Simulation summary

crystal & space group & system & functional & lowest static frequency in the superlattice at 600 K by SCPH in a learned potential [cm⁻¹] & static frequency of the softest mode that doubles the cell at 600 K by SCPH in a learned potential [cm⁻¹] & static frequency of the lowest optical mode at Γ at 600 K by SCPH in a learned potential [cm⁻¹] & anharmonicity σ at 600 K by SCPH in a learned potential & volume at 600 K by SCPH in a learned potential [Å³ per atom] & vibrational free energy at 600 K by SCPH in a learned potential [meV per atom] \\
\hline
NaCuTe & Pnma & temperature: 600 & PET-OMAD, anharmonic (SCPH), on a structure that the potential relaxed and DFT didn't & 24 & 24 & 31 & 0.51 & 22.33 & -208.0 \\